Calculated properties

Formula  Space group  Theory  Remark  Result
CoPt2Cu2  P-3m1  MACE-MPA-0 (machine-learned potential)  -  volume of the conventional unit cell (5 atoms) 68.31 Å³; volume per atom 13.66 Å³
RbCuScN2  P-4m2  PBEsol  doubtful  volume of the conventional unit cell (Z = 1) 90.95 Å³
Sr2AuPd3Ga4  P-4m2  PBEsol  -  unit cell volume 199.8 Å³; number of atoms in the cell 10
WTi4C5  P-6m2  MACE-MPA-0 (machine-learned potential)  -  unit cell volume (10 atoms) 106.6 Å³
Ba4Mg4AlGa3  I4mm  r2SCAN  -  unit-cell volume 744.3 Å³; number of atoms in the cell 24
A15 Mo3Al  -  CHGNet 0.3.0 (machine-learned potential)  -  cell volume V (Z = 2) 124.3 Å³
B2 RhMn  -  MACE-MPA-0 (machine-learned potential)  -  volume of the conventional unit cell 28.30 Å³; number of formula units Z 1
SnSiO4  Cmmm  PBEsol  -  unit cell volume 119.5 Å³; number of formula units Z 2; volume per atom 9.960 Å³
NbWO4  Cmmm  r2SCAN  -  unit cell volume (12 atoms) 137.4 Å³; volume per atom 11.45 Å³
Y2CdTe  Cmcm  r2SCAN  -  cell volume 453.0 Å³; number of formula units Z 4
Y6RuIn2  Pmm2  r2SCAN  -  cell volume V (18 atoms) 501.5 Å³; volume per atom 27.86 Å³
Cd4S3Te  Cm  r2SCAN  -  conventional cell volume 442.2 Å³; number of formula units Z 2
TlYI4  C2/c  r2SCAN  -  unit cell volume (Z = 4) 1119 Å³
MgZn3Sn2Si2O12  R3  rigid-ion Morse (force field)  -  unit cell volume (hexagonal axes) 610.7 Å³; number of atoms in the cell 60
α-Sr3(PO4)2  R-3m  MS2  -  cell volume V (hexagonal axes, 39 atoms) 497.2 Å³; volume per atom 12.75 Å³
Ir3Cd7  Im-3m  CHGNet 0.3.0 (machine-learned potential)  -  unit cell volume 836.3 Å³; number of atoms in the cell 40; volume per atom 20.91 Å³
W3Al2Si4  C2  r2SCAN  -  conventional cell volume (18 atoms) 249.5 Å³
Sn4GeSSe9  Cm  PET-MAD-S 1.6+D3(BJ) (machine-learned potential)  -  unit-cell volume 754.3 Å³; number of atoms in the cell 30
InGaAlSb3  P3m1  PBEsol  -  cell volume 185.0 Å³; number of formula units Z 1
stibiopalladinite (Pd5Sb2)  -  r2SCAN  -  unit cell volume 712.7 Å³; number of atoms in the cell 42
Ge8SSe6Te  Cmmm  PET-OMAD-S (machine-learned potential)  -  unit cell volume 694.2 Å³; number of atoms in the cell 32
ScMg5Au6  Immm  r2SCAN  -  conventional cell volume (Z = 2) 429.1 Å³
YAgCuIn  F-43m  PET-OMat-S (machine-learned potential)  -  volume of the conventional unit cell (16 atoms) 318.6 Å³
rutile-type chromium dioxide  -  vdW-DF3-opt2  -  unit cell volume (6 atoms) 56.58 Å³; volume per atom 9.430 Å³
dimolybdenum carbide (Mo2C)  Pbcn  MACE-MPA-0 (machine-learned potential)  -  unit-cell volume (Z = 4) 148.7 Å³; volume per atom 12.39 Å³
RaTiO3  Pm-3m  PET-MAD-S 1.6 (machine-learned potential)  -  volume of the unit cell 66.73 Å³; number of formula units Z 1
hafnium diboride (HfB2)  Cmmm  PET-OMAD-S (machine-learned potential)  -  unit cell volume 58.54 Å³; number of formula units Z 2; volume per atom 9.757 Å³
AgCd2AlSe4  I-42m  HSE06  -  unit cell volume (16 atoms) 429.5 Å³; volume per atom 26.84 Å³
manganese(II) bromide (MnBr2)  P-3m1  PBE  -  unit cell volume (Z = 1) 94.20 Å³; volume per atom 31.40 Å³
La7Lu  P6_3/mmc  r2SCAN+rVV10  -  unit cell volume (Z = 2) 560.2 Å³
AgZnGaTe3  C2221  HSE06  -  unit cell volume (Z = 4) 724.6 Å³
Sb7O5F11  C2  SevenNet-l3i5 (machine-learned potential)  -  unit cell volume 746.4 Å³; number of atoms in the cell 46